First-principles data

formula, symmetry, method, remark, result
W2AcLiO8, #2, r²SCAN, -, unit cell volume (24 atoms) 336.0 Å³; volume per atom 14.00 Å³
ZrN, R3m, GGA-PBEsol, -, unit cell volume (hexagonal axes) 144.0 Å³; number of atoms in the cell 12
WRu3Si2, P4/mmm, MS0, -, unit cell volume (6 atoms) 77.95 Å³
SnAuCuZr, #186, r²SCAN, -, unit cell volume (8 atoms) 149.1 Å³
ordered InTe0.5Se0.5, #160, rev-vdW-DF2, -, unit cell volume (hexagonal axes) 404.2 Å³; number of atoms in the cell 12
Bi2HfMg, #166, DFT-LDA, -, "unit cell volume (hexagonal axes, 12 atoms) 310.9 Å³"
InRe2Ti3, #123, r²SCAN, -, unit cell volume (6 atoms) 97.92 Å³
CoPt4, #87, r²SCAN, -, unit cell volume (10 atoms) 147.0 Å³
Ba2BeAs2, Cmc21, vdW-DF3-opt1, -, unit cell volume (Z = 4) 595.1 Å³
SrGeRuO5, #15, r²SCAN, -, unit cell volume (32 atoms) 410.9 Å³; volume per atom 12.84 Å³
Pb2HfRuO6, Fm-3m, SCAN, "doubtful: the run may have ended in a false, metastable or unconverged electronic or spin state", unit cell volume 514.9 Å³; number of atoms in the cell 40
Al2Zn2Se3Te2, #164, LDA+U, -, unit cell volume 214.9 Å³; number of formula units Z 1; volume per atom 23.88 Å³
ordered Ge0.8Si0.2C, #160, rev-vdW-DF2, -, "unit cell volume (hexagonal axes, 30 atoms) 380.8 Å³; volume per atom 12.69 Å³"
Zn2Sc, #194, HSE03, -, unit cell volume 205.8 Å³; number of atoms in the cell 12
Ge2SbBiO5, #156, rev-vdW-DF2, -, unit cell volume (9 atoms) 139.9 Å³
Sn3Zr10Sb3, #189, r²SCAN+rVV10, -, unit cell volume 358.6 Å³; number of formula units Z 1
GaNi16Sr2, #160, r²SCAN, -, unit cell volume (hexagonal axes) 738.7 Å³; number of formula units Z 3
AlB3SbAs3, #6, GGA-PBEsol, -, unit cell volume (8 atoms) 134.1 Å³; volume per atom 16.76 Å³
TlCuS2, #115, vdW-DF2, -, unit cell volume 104.0 Å³; number of atoms in the cell 4; volume per atom 26.01 Å³
GaNi2Ti, #123, HSEsol, -, unit cell volume (Z = 1) 49.65 Å³; volume per atom 12.41 Å³
RhIrFe2Ti4, #123, GGA-PBEsol, -, unit cell volume (Z = 1) 108.9 Å³; volume per atom 13.61 Å³
ScIn2Al2As5, R3m, PET-OMAD-S (machine-learned potential), -, unit cell volume (hexagonal axes) 1554 Å³; number of formula units Z 6
stannite SnZnAg2Te4, -, GGA-PBEsol, -, unit cell volume (Z = 2) 499.1 Å³
CoZr3Si3, #12, r²SCAN, -, unit cell volume 461.2 Å³; number of atoms in the cell 28
IrAsSe, P21, r²SCAN+rVV10, -, unit cell volume 422.6 Å³; number of formula units Z 8; volume per atom 17.61 Å³
RbBrF6, #166, SevenNet-l3i5 (machine-learned potential), -, "unit cell volume (hexagonal axes, 24 atoms) 404.0 Å³"
Cu4RuTi, #216, r²SCAN, -, unit cell volume 299.2 Å³; number of formula units Z 4; volume per atom 12.47 Å³
Be2SeSO2, #160, GGA-PBEsol, -, unit cell volume (hexagonal axes) 212.6 Å³; number of formula units Z 3
Mo3Ru2Ir2Zn3, C2/m, r²SCAN, -, unit cell volume (Z = 8) 1145 Å³
ordered Mg0.2Cd0.4Hg0.4Te, #119, GGA-PBEsol, -, unit cell volume (20 atoms) 686.6 Å³
BaN6, #11, vdW-DF3-opt2, -, unit cell volume 224.2 Å³; number of atoms in the cell 14
ordered KCdWTe2Br1.5Cl1.5, #2, r²SCAN+rVV10, -, unit cell volume (32 atoms) 922.2 Å³